{"compound": "SiSn", "space_group": "Cm", "method": "r2SCAN meta-GGA", "d_min(Sn–first shell) [Å]": 2.599, "largest Sn–ligand distance in the first coordination shell [Å]": 2.822}